Calculated properties

[LDA] Ag₂Cs₃Br (space group P4/mmm): volume of the unit cell = 218.4 Å³, number of formula units Z = 1